Computed values

1. AlNOZn (Pmc2_1, No. 26): DFT-r2SCAN C11 309 GPa, C12 118 GPa, C13 96.4 GPa, C22 275 GPa, C23 117 GPa, C33 307 GPa